Calculations on orthorhombic CrHfTaC3 (Imm2) with mBEEF yield a net magnetization of 0.44 μB/atom. Calculations on the (001) face of tetragonal TiV2N (P4/nmm) (top layer TiN, then V) with r2SCAN meta-GGA yield an outward displacement of the outermost N atoms relative to the slab centre of 0.08 Å and an outward displacement of the outermost Ti atoms relative to the slab centre of -0.15 Å. Calculations on the Li_Mg defect in monoclinic SrLaMgTaO6 (Pc) with r2SCAN with HSE06 band edges (remark: further charges may be stable) yield a ZPL (e⁻ capture at q = 0) of 4.83 eV, a lattice reorganization energy λ (e⁻ capture, initial q = 0) of 1.36 eV, a ⟨ħω⟩ (e⁻ capture, initial q = 0) of 49 meV, a lower-bound estimate of the Huang–Rhys parameter S for electron trapping in charge state 0 of 28.0, a classical barrier height Eb for radiationless electron capture at defect charge 0 of 2.21 eV and a PL peak position for radiative electron capture by the 0 charge state of 3.47 eV. With MACE-MPA-0 (machine-learned potential), we obtain for HfTiNbN3 (I4mm) an average volume per atom of 10.9 Å³/atom. With r2SCAN meta-GGA, we obtain for the (-212) face of triclinic Co9Ga8Sb2 (P-1) an E_surf of 1.08 J/m2. With r2SCAN meta-GGA, we obtain for CsAgInF6 (Imma) an effective mass of electrons of 2.60 m0. Calculations on orthorhombic ordered Li2BaGe0.5Si0.5 (Pmm2) with r2SCAN meta-GGA yield a reflectance at 450 nm of 45 %, a reflectance at 550 nm of 44 %, a reflectance at 633 nm of 42 % and a reflectance at 650 nm of 42 %. With r2SCAN meta-GGA, we obtain for orthorhombic HfWB2 (Amm2) a free-carrier plasma frequency of 3.34 eV, an RMS Fermi velocity of 5.78 ×10⁵ m/s, a ρ0λ product of 27.3 ×10⁻¹⁶ Ω m², a minimum plasma energy ħω_p of 2.79 eV, a highest plasma frequency ωp in any direction of 3.72 eV and a product of resistivity and electron mean free path along the most favourable axis of 22.0 ×10⁻¹⁶ Ω m². With r2SCAN with HSE06 band edges, we obtain for the H_i defect in tetragonal Zr3GeO8 (I-42m) (in the growth limit that most favours this defect) a formation energy at the VBM for charge state +1 of -1.75 eV and a formation energy at the VBM for charge state -1 of 6.64 eV. With r2SCAN+rVV10 shifted to the HSE06 gap, we obtain for monoclinic K3DyY2Se6 (C2/m) a refractive index along c* at a wavelength of 589 nm of 2.30, a refractive index n along [100] at λ = 589 nm of 2.45 and a n (E ∥ b, λ = 589 nm) of 2.45. Calculations on orthorhombic BaAl4O7 (Pnma) with r2SCAN meta-GGA yield an electron density-of-states effective mass of 0.42 m0, a CB effective density of states at room temperature of 6.9e+18 cm⁻³, a gap to the next-higher conduction band of 1.07 eV, an effective mass of a hole (m*h) of 9.1 m0, a density of states effective mass of holes of 12 m0 and an effective DOS Nv (T = 300 K) of 1.1e+21 cm⁻³. Calculations on BiFeSe (Pbca) with r2SCAN meta-GGA yield a shear modulus G of 27.9 GPa, a Young's modulus of 72.4 GPa, a transverse contraction ratio of 0.30, a density of 8.45 g/cc, a modulus of hydrostatic compression of 58.8 GPa and a universal anisotropic index of 0.15.